At the r2SCAN+rVV10 level, LaY2ScTe4 [P2/m] shows a small-sphere absorption in water over the 400–700 nm range of 22 μm²/μm³ and a small-sphere absorption in water over the 700–1350 nm range of 20 μm²/μm³.